Simulation summary

1. monoclinic Sc₂Co₂Ge (space group C2/c, monoclinic): r²SCAN electrons per atom (filled shells, Ge 4p) 3.3, band centre from the Fermi level (filled shells, Ge 4p) -3.44 eV
2. monoclinic SrIrSn₂ (space group P2₁/m, monoclinic): r²SCAN electrons per atom (filled shells, Ir 5d) 8.3, band centre from the Fermi level (filled shells, Ir 5d) -2.47 eV, electrons per atom (filled shells, Sn 5s) 1.5, band centre from the Fermi level (filled shells, Sn 5s) -7.68 eV, electrons per atom (filled shells, Sn 5p) 2.9, band centre from the Fermi level (filled shells, Sn 5p) -2.88 eV
3. tetragonal Zr₂MnAl (space group P4/mmm, tetragonal): r²SCAN electrons per atom (filled shells, Zr 4d) 3.3, band centre from the Fermi level (filled shells, Zr 4d) -1.67 eV, electrons per atom (filled shells, Mn 3d) 5.5, band centre from the Fermi level (filled shells, Mn 3d) -2.70 eV, electrons per atom (filled shells, Al 3p) 2.3, band centre from the Fermi level (filled shells, Al 3p) -2.57 eV
4. hexagonal MnCu₃ (space group P6₃/mmc, hexagonal): r²SCAN electrons per atom (filled shells, Mn 3d) 5.6, band centre from the Fermi level (filled shells, Mn 3d) -3.30 eV, electrons per atom (filled shells, Cu 3d) 9.8, band centre from the Fermi level (filled shells, Cu 3d) -3.20 eV
5. triclinic C₁₅H₁₄N₂O₂ (space group P1̄, triclinic): r2SCAN+rVV10 electrons per atom (filled shells, N 2p) 3.4, band centre from the valence band top (filled shells, N 2p) -5.48 eV
6. cubic Zr₄Ir₇Ga₆ (space group Im3̄m, cubic): r²SCAN electrons per atom (filled shells, Ga 4p) 2.4, band centre from the Fermi level (filled shells, Ga 4p) -3.38 eV
7. cubic ZnSO₄ (space group F4̄3m, cubic): r²SCAN electrons per atom (filled shells, Zn 3d) 9.9, band centre from the valence band top (filled shells, Zn 3d) -3.75 eV, electrons per atom (filled shells, S 3p) 1.2, band centre from the valence band top (filled shells, S 3p) -6.05 eV, electrons per atom (filled shells, O 2p) 5.1, band centre from the valence band top (filled shells, O 2p) -2.75 eV
8. hexagonal Ti₄AuGeC₂ (space group P6̄m2, hexagonal): r²SCAN electrons per atom (filled shells, Ti 3d) 2.8, band centre from the Fermi level (filled shells, Ti 3d) -2.47 eV, electrons per atom (filled shells, Au 5d) 9.6, band centre from the Fermi level (filled shells, Au 5d) -4.73 eV, electrons per atom (filled shells, Ge 4s) 1.5, band centre from the Fermi level (filled shells, Ge 4s) -8.68 eV